Simulation summary

- Ba2InSn7 (P-4m2): r²SCAN principal component of the electric field gradient at the barium site -4.82 ×10²¹ V/m², EFG asymmetry (Ba) 0.24, absolute value of the nuclear quadrupole coupling constant of barium 27.5 MHz, highest nuclear quadrupole resonance frequency of barium 13.9 MHz, principal component of the electric field gradient at the indium site -5.25 ×10²¹ V/m², EFG asymmetry (In) 0.00
- ZnIn2Se2S2 (P1): r²SCAN+SOC VB split-off energy 0.22 eV, valence-band spin splitting 10 meV, α (VB spin splitting) 0.29 eV Å, CB spin splitting 0.00 meV, k-linear conduction-band spin-splitting coefficient 0.20 eV Å
- Bi2P4O13 (C2/c), point defect La(Bi), in the growth limit that most favours this defect: r²SCAN with HSE06 band edges (remark: further charges may be stable) defect formation enthalpy with the Fermi energy at midgap 0.04 eV
- LaY3(BO3)4 (R32): r²SCAN bandgap (r2SCAN, SOC not included) 4.78 eV
- BaPdWO6 (P312): r²SCAN distance to the convex hull 79 meV per atom, cohesion energy 5.45 eV per atom, density 6.35 g/cm^3, formation enthalpy with spin-orbit coupling -1.984 eV per atom
- TlMnZrF7 (Cmcm): r²SCAN+U (remark: has imaginary modes) largest imaginary phonon frequency -21 1/cm, highest phonon frequency ω_max 585 1/cm
- Y5Bi4P (I4/m): r²SCAN+rVV10 bare conduction-electron plasma energy E_p 2.20 eV, lowest plasmon energy 15.09 eV, solar absorptance at zero transmittance 60 %, VLT (10 nm film) 34 %, hyperbolic bandwidth 0.00 eV, avg. Im ε_inter for λ from 800 to 2500 nm 9.5
- Ta5Nb6Rh (Cmmm): r²SCAN ε_2^inter(0.5 eV) 107, ε_2^inter(0.75 eV) 57, ε_2^inter(1 eV) 49, ε_2^inter(1.25 eV) 41, ε_2^inter(1.5 eV) 31, ε_2^inter(2 eV) 24
- YAB (YAl3(BO3)4): r²SCAN CBM shift per unit temperature at 300 K excluding lattice expansion -0.42 meV/K, fixed-lattice zero-point renormalisation of the conduction band edge -468 meV, phonon-induced CBM shift at T = 300 K in a fixed cell -534 meV
- NpPd2Ge2 (I4/mmm): r²SCAN N(E_F) with SOC 0.53 per eV per atom
- TaW2Mo5 (P4/mmm): PBEsol+DMFT highest long-lived on-site d-electron moment in the paramagnetic (PM) phase 0.072 μB, max. instantaneous d moment 1.754 μB, m*/m_band 1.071
- LaAu3In (Cmcm): r²SCAN ħω_p 4.68 eV, root mean square (RMS) electron velocity on the Fermi surface 6.38 ×10⁵ m/s, bulk resistivity × electron mean free path 15.3 ×10⁻¹⁶ Ω m², minimum plasma frequency 4.36 eV, Drude plasma energy (maximum over directions) 5.21 eV, ρλ product along the best axis 12.2 ×10⁻¹⁶ Ω m²
- Ca3Pt8Sb (R3m): r²SCAN ε_2^inter(3 eV) 15, ε_2^inter(5 eV) 6.5
- Rb3Sc(OH)6 (R-3c), holes: HSE06+SOC (remark: The holes are so heavy that they may hop rather than move in bands, which the calculation assumes) maximum power factor divided by relaxation time at 300 K 8.0 ×10¹⁰ W/(m K² s), maximum power factor divided by relaxation time at 600 K 9.4 ×10¹⁰ W/(m K² s), maximum power factor divided by relaxation time at 900 K 9.5 ×10¹⁰ W/(m K² s)
- GdCuO2(01-15) surface (R-3m), half a layer of Cu termination above GdO2: r²SCAN calculated E_g(surface) 1.90 eV
- SrMg5Ge2(010) surface (Immm): LDA electron work function 3.23 eV
- Ba2SiSe2S2 (P2_1/m): r²SCAN+rVV10 ΔH_f -1.80 eV per atom
- Sr5Sb3Br (P6_3/mcm): r²SCAN+rVV10 absolute value of the nuclear quadrupole coupling constant of bromine 13.1 MHz, highest nuclear quadrupole resonance frequency of bromine 6.53 MHz
- La2PdGe3 (Imm2): r²SCAN mean La Bader volume 22.9 Å3, mean Pd Bader volume 23.6 Å3, mean Ge Bader volume 23.3 Å3
- LiTlTcBr6 (P-31c): r²SCAN+rVV10 shifted to the HSE06 gap refractive index perpendicular to the c axis at 589 nm 2.57, index of refraction for c-polarized light (589 nm) 2.71
- Y2Mo3O12 (P-42_1m), point defect O(i): r²SCAN with HSE06 band edges number of unpaired spins in charge state +2 0.00, number of unpaired spins in charge state +1 1, number of unpaired spins in charge state 0 0.00, number of unpaired spins in charge state -1 1, number of unpaired spins in charge state -2 0.00
- Ta2B on Ga2AsP(110): r²SCAN γ_int 0.99 J/m²
- Na5Al(PO4)2F2 (P-3): HSE calculated bandgap 6.68 eV
- CaScPt2Ga (I-4m2): r²SCAN (remark: metallic, and in good metals electrons carry most of the heat) ratio of bulk modulus to shear modulus 3.96, compressional wave velocity 3.94 km s⁻¹, transverse speed of sound 1.71 km s⁻¹, mean sound velocity v_m 1.94 km s⁻¹, Debye temperature θ_D 211 K, minimum phonon thermal conductivity 0.55 W/mK
- Ba2PdPtIn4 (Amm2): PBEsol+SOC Drude plasma energy 3.7 eV, rms electron speed at E_F 0.58 ×10⁶ m/s, sum of the spin-up and spin-down DOS at the Fermi energy 0.39 per eV per atom, λ_ep 0.33, transport e-ph coupling strength (λ_tr) 0.33, median phonon energy weighted by α_tr²F(ω)/ω 8.9 meV
- Sc4CTe2Se (P2/m): HSE calculated bandgap 0.00 eV
- I-42d CuBS2(110)/P6_3/mmc WS2(0001) junction: r²SCAN+rVV10 work of separation per unit area 0.27 J/m², minimum atom–atom distance between film and substrate 3.25 Å, interfacial dipole -0.10 eV
- ScCrSi (Pnma): r²SCAN θ_CW -1370 K
- Nb5Ru (P4/mmm), uniaxial ε_[100] = +1.6%, ε_⊥ = 0: HSE lowest Γ-point phonon frequency excluding acoustic modes (imaginary reported as negative) 79.55 1/cm
- Ca2TiPt3Ge4 (P-4m2): r²SCAN ΔH_f -0.82 eV per atom
- La2Ce2O5Se2 (I4/mmm): r²SCAN shifted to the HSE06 gap calculated offset of the absorption onset above the band gap 0.16 eV, ideal solar cell efficiency for a 0.5 μm thick absorber with direct absorption only 24.2 %
- Ca2Mg4Zn(0001) surface (R-3m), 14.8 Å thick film: PBEsol+D3(BJ) electronic DOS in a window of about ±0.2 eV centered on the Fermi energy 0.728 states/eV per atom